Simulation summary

- Hf2TiFe6Sn3 (Immm): PET-OMat-S (machine-learned potential) formation energy -0.25 eV/atom
- Ca2Pb2CuFeO6 (Pnc2): r²SCAN+U formation energy -1.93 eV/atom
- Ca6Zn2Ga (Immm): DFT-r2SCAN formation energy -0.22 eV/atom
- CoRhTe4 (P2/m): r²SCAN+rVV10 formation energy -0.30 eV/atom
- CaIn8 (I4/mmm): DFT-r2SCAN formation energy -0.16 eV/atom
- Ni3Pt5 (Im-3m): DFT-r2SCAN formation energy -0.04 eV/atom
- Na2Pb2S3 (C2/m): MACE-MPA-0 (machine-learned potential) formation energy -0.77 eV/atom
- BiSF (Pnma): SCAN+rVV10 formation energy -1.33 eV/atom